Computed values

Calculations on TlAgI2 (I4/mcm, tetragonal) with r2SCAN+SOC yield an intrinsic a-axis conductivity normalised by the relaxation time τ at 900 K of 0.00055 ×10¹⁸ per Ω m s and an intrinsic c-axis conductivity per unit relaxation time (σ_c/τ) at T = 900 K of 0.0010 ×10¹⁸ per Ω m s.

With r2SCAN, we obtain for ZrB2/4H-SiC (0001) a specific interface energy γ_i of 1.46 J m⁻².